| Compound | Symmetry | Functional | Result |
|---|---|---|---|
| GeSiO4 | I-4 | PBEsol | unit cell volume 183.8 Å³; number of atoms in the cell 12 |
| NaAg | Fm-3m, cubic | r2SCAN+rVV10 | unit-cell volume 209.5 Å³; number of atoms in the cell 8 |